1. LaMgPd4 (F-43m): r2SCAN L* (CIELAB colour) 81, a* value -6, b* 9, C* value in CIELAB color space 11
2. MgMnNi2C (P4/mmm): r2SCAN ρλ product along the least favorable axis 24.9 ×10⁻¹⁶ Ω m²